| compound | space group | functional | result |
|---|---|---|---|
| ordered In₂.₅Al₀.₅Cl₄ | F4̄3m | r²SCAN+rVV10 | conventional cell volume (56 atoms) 1900 Å³ |
| PdAl2Se3 | Cc | r2SCAN | conventional cell volume 534.2 Å³; number of atoms in the cell 24; volume per atom 22.26 Å³ |